| crystal | symmetry | system | theory | result |
|---|---|---|---|---|
| TaMnRuSi | F-43m | - | r2SCAN meta-GGA | interband ε2 (3 eV) 21; interband ε2 (5 eV) 16 |
| rhombohedral AgNa4I5 | R-3m, no. 166 | (11-20) slab, 6.7 Å film | HSE12 | computed band gap 3.62 eV |